Calculated properties

Calculations on Zn2Be4SeS5 [Cm, #8] with a search for surface states (r2SCAN+rVV10) (remark: may differ on a face or cut of like energy) yield a calculated reach of empty surface states into the gap of 0.03 eV and a calculated part of the gap that surface states fill of 0.03 eV.

With a search for surface states (r2SCAN+rVV10), we obtain for HgZn3S4 [P-43m, #215] a calculated reach of empty surface states into the gap of 0.00 eV, a calculated reach of filled surface states into the gap of 0.11 eV and a calculated part of the gap that surface states fill of 0.11 eV.